{"formula": "Y2SiCrO8", "sg": "I-4", "xc": "MACE-MPA-0 (machine-learned potential)", "conventional cell volume [Å³]": 282.4, "number of formula units Z": 2, "volume per atom [Å³]": 11.76}